r²SCAN+U+rVV10 run on Mn2CrBr2Cl4 (space group Pnnm) finished: net magnetisation per formula unit = 0.00 μB
r2SCAN run on KZn2Po2 (space group P-1) finished: net magnetisation per formula unit = 0.00 μB
LDA (VWN) run on TaRuNiCo (space group Pmmm) finished: net magnetisation per formula unit = 0.63 μB
PBE run on Rh3Ni2B4 (space group P63/mmc) finished: net magnetisation per formula unit = 0.00 μB
AM05 run on VMoO5 (space group P4/n) (remark: in its own antiferromagnetic order) finished: net magnetisation per formula unit = 0.00 μB
r2SCAN run on Mg3TiCo4Ge4 (space group Pm) finished: net magnetisation per formula unit = 0.00 μB
r2SCAN run on ScHf2B6 (space group P6/mmm) finished: net magnetisation per formula unit = 0.00 μB
r2SCAN run on Y5Ir4Zn (space group P4/mmm) finished: net magnetisation per formula unit = 0.00 μB
MVS run on FeNbF6 (space group Fm-3m) finished: net magnetisation per formula unit = 3.00 μB
r2SCAN run on K2Ba2SCl4 (space group Pmm2) finished: net magnetisation per formula unit = 0.00 μB
r2SCAN run on CaPtZn (space group Pnma) finished: net magnetisation per formula unit = 0.00 μB
LDA run on Co4AgIr (space group P4/mmm) (remark: another spin order may be lower) finished: net magnetisation per formula unit = 6.00 μB